Calculated properties

Task: estimate the r2SCAN+D3(BJ) result for NbSe₂ (niobium diselenide) in No. 8.
Answer: cell volume 132.0 Å³ and number of atoms in the cell 6

Q: What does r2SCAN+rVV10 give for I₄PtTl₂ in No. 123?
A: The cell volume (Z = 1) is 275.9 Å³.

Task: estimate the r2SCAN+rVV10 result for AgVO3 in R3c.
Answer: cell volume (hexagonal axes, Z = 6) 329.7 Å³ and volume per atom 10.99 Å³

Q: What does DFT (LDA) give for NaNb2S4 in P2/m?
A: The cell volume (Z = 1) is 134.5 Å³ and the volume per atom is 19.21 Å³.

Task: estimate the SevenNet-0+D3(BJ) (machine-learned potential) result for zincblende aluminum nitride.
Answer: cell volume (8 atoms) 83.48 Å³

Task: estimate the SCAN+rVV10 result for N₂OZr₂ in No. 139.
Answer: cell volume 177.0 Å³ and number of formula units Z 2

Task: estimate the r2SCAN+rVV10 result for Ag₂CdSSe₃Si in No. 8.
Answer: cell volume 389.3 Å³ and number of formula units Z 2

Q: What does PET-OMAD-S (machine-learned potential) give for GaInN₂ in No. 156?
A: The cell volume (4 atoms) is 53.75 Å³.

Q: What does DFT (PBE) give for KPb₂ in No. 140?
A: The cell volume is 507.2 Å³ and the number of atoms in the cell is 12.

Task: estimate the PET-MAD-S 1.6 (machine-learned potential) result for Ru4AgGa5 in P4/mmm.
Answer: cell volume 140.5 Å³, number of formula units Z 1 and volume per atom 14.05 Å³

Q: What does DFT (PBEsol) give for GaKZn₂ in No. 216?
A: The cell volume (Z = 4) is 330.8 Å³.

Task: estimate the DFT (PBEsol) result for AlB2-type tungsten diboride.
Answer: cell volume 26.10 Å³, number of atoms in the cell 3 and volume per atom 8.700 Å³

Task: estimate the hybrid DFT (HSE06) result for Co₉NiTa₂ in No. 123.
Answer: cell volume (Z = 1) 145.7 Å³

Q: What does DFT (r2SCAN) give for Pm4Bi2O9 in C2/m?
A: The cell volume is 466.5 Å³, the number of atoms in the cell is 30 and the volume per atom is 15.55 Å³.

Q: What does PET-OMAD-S (machine-learned potential) give for MgY₅ in No. 187?
A: The cell volume (6 atoms) is 181.2 Å³.

Q: What does PET-OMat-S (machine-learned potential) give for LiNa₅Te₆ in No. 189?
A: The cell volume (Z = 1) is 387.8 Å³.

Q: What does HSEsol give for BaGeInZn₂ in No. 44?
A: The cell volume (10 atoms) is 228.3 Å³.

Task: estimate the SevenNet-l3i5 (machine-learned potential) result for Au4Ag in I4/m.
Answer: cell volume (10 atoms) 181.2 Å³ and volume per atom 18.12 Å³

Q: What does PET-OMat-S (machine-learned potential) give for B₂FeMn in No. 31?
A: The cell volume (8 atoms) is 65.51 Å³.

Q: What does TM give for BSb in P63mc?
A: The cell volume (Z = 2) is 70.56 Å³.

Q: What does r2SCAN+rVV10 give for C₆H₁₀N₂₀O₆ in No. 2?
A: The cell volume is 399.4 Å³ and the number of formula units Z is 1.

Task: estimate the DFT (PBE) result for Al3GaO6 in R3.
Answer: cell volume (hexagonal axes) 271.0 Å³, number of formula units Z 3 and volume per atom 9.034 Å³

Task: estimate the DFT (r2SCAN) result for Ba₇Nb₄O₂₁Ta₂ in No. 166.
Answer: cell volume (hexagonal axes, Z = 3) 1449 Å³

Task: estimate the DFT (PBEsol) result for FeCo in Pmma.
Answer: cell volume 40.18 Å³, number of atoms in the cell 4 and volume per atom 10.05 Å³

Task: estimate the GFN1-xTB (tight binding) result for CSi11 in Cm.
Answer: cell volume (Z = 2) 477.3 Å³

Q: What does DFT (PBEsol) give for V3WO8 in Cmmm?
A: The cell volume (24 atoms) is 242.3 Å³ and the volume per atom is 10.10 Å³.

Task: estimate the WC result for AlInS₂ in No. 15.
Answer: cell volume 369.8 Å³ and number of formula units Z 4

Q: What does HSEsol give for hexagonal lanthanum oxysulfide?
A: The cell volume is 96.05 Å³, the number of formula units Z is 1 and the volume per atom is 19.21 Å³.

Q: What does DFT (r2SCAN) give for BeCd₃S₂Se₂ in No. 160?
A: The cell volume (hexagonal axes) is 579.0 Å³ and the number of formula units Z is 3.

Q: What does r2SCAN+D3 give for CaV₂O₆ (calcium metavanadate) in No. 12?
A: The cell volume is 244.6 Å³ and the number of atoms in the cell is 18.

Task: estimate the DFT (r2SCAN) result for Cs₂HfNa₂S₄ in No. 21.
Answer: cell volume (Z = 2) 609.4 Å³

Q: What does DFT (PBEsol) give for CsKNaSb in No. 164?
A: The cell volume (Z = 2) is 321.9 Å³.